Calculated properties

r²SCAN+rVV10 run on amorphous Sn51In41W8 oxide (remark: a learned potential made the glass) finished: mass density = 6.71 g cm⁻³
DFT-r2SCAN run on Ba3Pb2(BO3)3Cl (C2221, No. 20) finished: ρ = 5.74 g cm⁻³, formation energy with respect to competing phases = -13 meV atom⁻¹, cohesive energy = 5.78 eV atom⁻¹